DFT results

Task: estimate the r²SCAN result for AgHfPd6 in Amm2, No. 38.
Answer: volume of the unit cell (Z = 6) 753.1 Å³

Task: estimate the r²SCAN result for B2Co5Si in I4/mcm, No. 140.
Answer: volume of the unit cell 295.7 Å³, number of formula units Z 4 and volume per atom 9.240 Å³